Simulation summary

When VSb3(PO4)4 in Pm, No. 6 is calculated with r2SCAN+U, the hole eff. mass (b direction) is 0.61 mₑ, the valence-band hole effective mass at an angle of 4° to the reciprocal axis a* is 4.4 mₑ and the m_h* (4° from c) is 16 mₑ.
We ran r2SCAN+U on CoFePaO6 in P42nm, No. 102 and found that its m* of holes parallel to the (001) plane is 1.1 mₑ and its hole effective mass along the c axis is 3.1 mₑ.